Simulation summary

According to rev-vdW-DF2, Zr4S6SeTe in P3m1 has a unit-cell volume of 283.4 Å³ and a number of formula units Z of 1.
At the DFT-PBEsol level, Ba2SbTaO6 in P4/mmm shows a unit-cell volume (10 atoms) of 148.9 Å³.
At the PET-MAD-S 1.6 (machine-learned potential) level, BiSeI in Pnma shows a unit-cell volume (Z = 4) of 419.9 Å³.
According to DFT (LDA), NaBiTe2 in R-3m has a unit-cell volume (hexagonal axes) of 373.8 Å³, a number of formula units Z of 3 and a volume per atom of 31.15 Å³.
According to r2SCAN+U, CoF3 in I4/mcm has a unit-cell volume (Z = 4) of 221.0 Å³ and a volume per atom of 13.81 Å³.
According to DFT-PBEsol, PaGe in Fm-3m has a unit-cell volume (8 atoms) of 193.0 Å³.
According to DFT-r2SCAN, Ca2YIn3 in P4/mmm has a unit-cell volume of 165.8 Å³ and a number of atoms in the cell of 6.
At the DFT-r2SCAN level, V2TcOs in Fm-3m shows a unit-cell volume of 217.3 Å³ and a number of formula units Z of 4.
According to DFT-r2SCAN, CaMgCu in P2_1/c has a unit-cell volume (12 atoms) of 276.0 Å³.
At the DFT-r2SCAN level, Pt2MnGa in I4/mmm shows a unit-cell volume (8 atoms) of 117.1 Å³ and a volume per atom of 14.64 Å³.
At the DFT-PBEsol level, La4B2O4N in Cm shows a unit-cell volume of 310.8 Å³, a number of formula units Z of 2 and a volume per atom of 14.13 Å³.
According to rVV10, HfZrPtS6 in Cm has a unit-cell volume (Z = 2) of 391.1 Å³.
At the r2SCAN+rVV10 level, BaAg2CdSb2 in R-3m shows a unit-cell volume (hexagonal axes, 36 atoms) of 992.2 Å³.
According to DFT-r2SCAN, In2WO6 in P4_2/mnm has a unit-cell volume (Z = 2) of 221.9 Å³.
According to DFT-HSE06, Mg6S5Te in C222 has a unit-cell volume (24 atoms) of 582.5 Å³ and a volume per atom of 24.27 Å³.
According to HSEsol, K2PdSe10 in Pbam has a unit-cell volume of 1499 Å³, a number of formula units Z of 4 and a volume per atom of 28.83 Å³.